DFT results

r2SCAN+rVV10 run on K2SnI4 (space group Cmmm) (remark: has imaginary modes; without LO-TO splitting) finished: maximum zone-center phonon frequency (no LO-TO splitting) = 141 1/cm